Ag3SbO4 in P2/c; HSE06 hybrid DFT; unit-cell volume: 225.1 Å³; number of atoms in the cell: 16
ordered GaSe₁.₇₅S₀.₂₅ in P1; PET-OMAD-S (machine-learned potential); conventional cell volume: 287.1 Å³; number of atoms in the cell: 12